First-principles data

At the PET-MAD-S 1.6+D3(BJ) (machine-learned potential) level, Mg<sub>3</sub>ZnO<sub>4</sub> in R-3m, No. 166 shows a unit cell volume (hexagonal axes, 24 atoms) of 222.5 Å³.

At the LDA level, KNaBa<sub>2</sub>Br<sub>6</sub> in R3, No. 146 shows a unit cell volume (hexagonal axes) of 1060 Å³ and a number of formula units Z of 3.